Computed values

[GGA-PBEsol] triclinic Au2C3Se3 (P-1): unit-cell volume (Z = 2) = 303.0 Å³
[DFT-LDA] rhombohedral SrCu3 (R-3m): unit cell volume (hexagonal axes, Z = 3) = 222.6 Å³
[PET-OMAD-S (machine-learned potential)] rhombohedral YGaO3 (R3c): unit-cell volume (hexagonal axes) = 337.4 Å³, number of formula units Z = 6, volume per atom = 11.25 Å³
[r²SCAN] hexagonal Li4Be2AlGe (P-6m2): unit cell volume (8 atoms) = 121.8 Å³
[PET-OMat-S+D3(BJ) (machine-learned potential)] MgCd2Cl6 (C2/m): unit cell volume (18 atoms) = 436.3 Å³
[DFT-LDA] hexagonal TaWCo6 (P-6m2): cell volume V (Z = 1) = 88.38 Å³
[r²SCAN] Mg4Ta6Mo6InGeC9 (Cm): cell volume (Z = 2) = 750.6 Å³
[MEAM (force field)] bcc Pb: volume of the conventional unit cell (2 atoms) = 55.40 Å³
[r²SCAN+rVV10] CuBeBr3 (P42/mnm): unit-cell volume = 481.6 Å³, number of formula units Z = 4
[r²SCAN] Mg4IrPtIn2 (P-6m2): volume of the conventional unit cell (Z = 1) = 155.3 Å³
[r²SCAN] tetragonal Cr8Ni (I4/mmm): unit cell volume = 203.4 Å³, number of formula units Z = 2, volume per atom = 11.30 Å³
[PET-OMAD-S (machine-learned potential)] trigonal PtSb2 (P-3m1): volume of the conventional unit cell (3 atoms) = 70.00 Å³
[r²SCAN] tetragonal EuIr2Al2 (P4/nmm): cell volume V = 183.9 Å³, number of formula units Z = 2
[GGA-PBEsol] orthorhombic Mo2RhCo5 (Amm2): unit cell volume (Z = 2) = 185.6 Å³
[GGA-PBE] orthorhombic AlGaAs2 (Ima2): volume of the unit cell = 756.7 Å³, number of atoms in the cell = 32
[r²SCAN] tetragonal La3O4Br (P4/mmm): cell volume V (8 atoms) = 160.6 Å³
[r²SCAN+D3(BJ)] orthorhombic Sn2Te3S (Fmm2): unit cell volume = 1640 Å³, number of atoms in the cell = 48
[GGA-PBEsol] cubic MgZrRh2 (Fm-3m): unit cell volume = 253.6 Å³, number of formula units Z = 4
[SevenNet-l3i5 (machine-learned potential)] cubic Rb2TeI6: cell volume (Z = 4) = 1695 Å³
[RPBE] CeRhAs (Pnma): unit cell volume (Z = 4) = 249.6 Å³
[GGA-PBEsol] rhombohedral In3GaTe6 (R3): cell volume (hexagonal axes) = 922.6 Å³, number of formula units Z = 3, volume per atom = 30.75 Å³
[TM] tetragonal Ga2Al2NAs3 (P-4m2): unit cell volume (8 atoms) = 154.9 Å³
[PET-OMAD-S (machine-learned potential)] rhombohedral Sb6MoO12 (R-3): unit cell volume (hexagonal axes, Z = 3) = 872.5 Å³
[PET-OMat-S (machine-learned potential)] Al2InN3 (P-3m1): cell volume = 59.56 Å³, number of atoms in the cell = 6, volume per atom = 9.926 Å³